First-principles data

When Ba8P5Se (space group I-4, No. 82) is calculated with r2SCAN+rVV10, the modulus of rigidity (G) is 18.5 GPa, the modulus of elasticity in tension is 47.5 GPa, the negative ratio of transverse to axial strain is 0.29, the ρ_calc is 4.78 g/cm³, the bulk modulus B is 36.8 GPa and the universal anisotropy index (5G_V/G_R + K_V/K_R − 6) is 0.40.
When Mg2Pd4InSb (space group R-3m) is calculated with r²SCAN, the modulus of rigidity (G) is 33.7 GPa, the modulus of elasticity in tension is 92.6 GPa, the negative ratio of transverse to axial strain is 0.37, the ρ_calc is 8.79 g/cm³, the bulk modulus B is 121 GPa and the universal anisotropy index (5G_V/G_R + K_V/K_R − 6) is 3.5.
We ran r²SCAN on K2Zr(IO3)6 (space group R-3, No. 148) and found that its modulus of rigidity (G) is 21.4 GPa, its modulus of elasticity in tension is 50.8 GPa, its negative ratio of transverse to axial strain is 0.19, its ρ_calc is 4.65 g/cm³, its bulk modulus B is 26.8 GPa and its universal anisotropy index (5G_V/G_R + K_V/K_R − 6) is 0.76.
When Ca3Mg2Al4Si4P2 (space group P-3m1) is calculated with r²SCAN, the modulus of rigidity (G) is 47 GPa and the modulus of elasticity in tension is 113 GPa.
We ran r²SCAN on Mg14GeO13 (space group R-3m, No. 166) and found that its modulus of rigidity (G) is 120 GPa and its modulus of elasticity in tension is 284 GPa.
When τ-Co23B6 is calculated with r²SCAN, the modulus of rigidity (G) is 82 GPa and the modulus of elasticity in tension is 221 GPa.
We ran r²SCAN on UIrGa (space group P-62m, No. 189) and found that its modulus of rigidity (G) is 56.6 GPa, its modulus of elasticity in tension is 151 GPa, its negative ratio of transverse to axial strain is 0.33, its ρ_calc is 14.6 g/cm³, its bulk modulus B is 146 GPa and its universal anisotropy index (5G_V/G_R + K_V/K_R − 6) is 0.19.
We ran r2SCAN+rVV10 on CrTaSe4 (space group P2/m, No. 10) and found that its modulus of rigidity (G) is 18.9 GPa, its modulus of elasticity in tension is 47.7 GPa, its negative ratio of transverse to axial strain is 0.27, its ρ_calc is 6.71 g/cm³, its bulk modulus B is 29.9 GPa and its universal anisotropy index (5G_V/G_R + K_V/K_R − 6) is 5.2.
When BaPt2Cu3 (space group P6/mmm, No. 191) is calculated with r²SCAN, the modulus of rigidity (G) is 42.3 GPa, the modulus of elasticity in tension is 113 GPa, the negative ratio of transverse to axial strain is 0.33, the ρ_calc is 11.1 g/cm³, the bulk modulus B is 108 GPa and the universal anisotropy index (5G_V/G_R + K_V/K_R − 6) is 0.47.
We ran r2SCAN+D4 on Zn2FeRu(P2O7)2 (space group P-1, No. 2) and found that its modulus of rigidity (G) is 56 GPa and its modulus of elasticity in tension is 148 GPa.
We ran r²SCAN on Fe2RhPt (space group P4/mmm) and found that its modulus of rigidity (G) is 98.1 GPa, its modulus of elasticity in tension is 255 GPa, its negative ratio of transverse to axial strain is 0.30, its ρ_calc is 12.6 g/cm³, its bulk modulus B is 215 GPa and its universal anisotropy index (5G_V/G_R + K_V/K_R − 6) is 1.0.
We ran r²SCAN on Zr6CoPd2 (space group P-62m, No. 189) and found that its modulus of rigidity (G) is 29.8 GPa, its modulus of elasticity in tension is 82.7 GPa, its negative ratio of transverse to axial strain is 0.39, its ρ_calc is 7.72 g/cm³, its bulk modulus B is 121 GPa and its universal anisotropy index (5G_V/G_R + K_V/K_R − 6) is 0.27.
When BaPdTeO6 (space group P312, No. 149) is calculated with r²SCAN, the modulus of rigidity (G) is 41 GPa and the modulus of elasticity in tension is 109 GPa.
When Y2Sc3Sb2 (space group C2/m) is calculated with r2SCAN+rVV10, the modulus of rigidity (G) is 42.7 GPa, the modulus of elasticity in tension is 106 GPa, the negative ratio of transverse to axial strain is 0.25, the ρ_calc is 5.07 g/cm³, the bulk modulus B is 69.2 GPa and the universal anisotropy index (5G_V/G_R + K_V/K_R − 6) is 0.53.
When Ti7O13 (space group P-1, No. 2) is calculated with r2SCAN+U, the modulus of rigidity (G) is 93 GPa and the modulus of elasticity in tension is 242 GPa.
We ran r2SCAN+rVV10 on Y2Se3 (space group C2/m, No. 12) and found that its modulus of rigidity (G) is 19 GPa and its modulus of elasticity in tension is 49 GPa.
We ran r²SCAN on infinite-layer SrCuO2 (space group P4/mmm, No. 123) and found that its modulus of rigidity (G) is 74 GPa and its modulus of elasticity in tension is 185 GPa.
We ran r2SCAN+U on Ba5Mo2O10 (space group Cc) and found that its modulus of rigidity (G) is 29.9 GPa, its modulus of elasticity in tension is 79.5 GPa, its negative ratio of transverse to axial strain is 0.33, its ρ_calc is 6.04 g/cm³, its bulk modulus B is 74.8 GPa and its universal anisotropy index (5G_V/G_R + K_V/K_R − 6) is 0.32.
We ran r²SCAN on CaRu2SiP (space group I4mm, No. 107) and found that its modulus of rigidity (G) is 83.5 GPa, its modulus of elasticity in tension is 206 GPa, its negative ratio of transverse to axial strain is 0.23, its ρ_calc is 6.13 g/cm³, its bulk modulus B is 121 GPa and its universal anisotropy index (5G_V/G_R + K_V/K_R − 6) is 0.57.
When CaLaPtZn (space group Amm2, No. 38) is calculated with r²SCAN, the modulus of rigidity (G) is 21.5 GPa, the modulus of elasticity in tension is 57.4 GPa, the negative ratio of transverse to axial strain is 0.33, the ρ_calc is 7.20 g/cm³, the bulk modulus B is 56.2 GPa and the universal anisotropy index (5G_V/G_R + K_V/K_R − 6) is 0.49.
We ran r²SCAN on Mn2Ir (space group Cmmm, No. 65) and found that its modulus of rigidity (G) is 110 GPa and its modulus of elasticity in tension is 271 GPa.
We ran r²SCAN on LaMg2AuSn (space group I4mm, No. 107) and found that its modulus of rigidity (G) is 29.7 GPa, its modulus of elasticity in tension is 77.0 GPa, its negative ratio of transverse to axial strain is 0.30, its ρ_calc is 6.73 g/cm³, its bulk modulus B is 63.7 GPa and its universal anisotropy index (5G_V/G_R + K_V/K_R − 6) is 0.21.
When NpFe2Ge2 (space group C2/m, No. 12) is calculated with r²SCAN, the modulus of rigidity (G) is 55.2 GPa, the modulus of elasticity in tension is 140 GPa, the negative ratio of transverse to axial strain is 0.27, the ρ_calc is 9.52 g/cm³, the bulk modulus B is 101 GPa and the universal anisotropy index (5G_V/G_R + K_V/K_R − 6) is 0.60.
When La5Pb3P (space group P63/mcm) is calculated with r²SCAN, the modulus of rigidity (G) is 30.0 GPa, the modulus of elasticity in tension is 75.7 GPa, the negative ratio of transverse to axial strain is 0.26, the ρ_calc is 7.55 g/cm³, the bulk modulus B is 51.3 GPa and the universal anisotropy index (5G_V/G_R + K_V/K_R − 6) is 0.37.